Calculated properties

Formula; Space group; Theory; Remark; Result
Tl₃ErV₂O₈; P-3m1, No. 164; r2SCAN+SOC; another spin order may be lower; total magnetic moment 2.95 μB/formula unit
SrCo₂H₆; P-31m, No. 162; DFT (r2SCAN); the magnetic order is undecided; magnetic moment per formula unit 0.00 μB
schreibersite (triiron phosphide); -; r2SCANh; -; total spin moment 7.86 μB per formula unit
Ca2Ge3; P21/m; DFT (r2SCAN); -; total magnetic moment 0.00 μB per formula unit